First-principles data

- wurtzite MgTe [P63mc], under uniaxial strain of -3% in the [11-20] direction: r2SCAN average transverse strain 0.958 %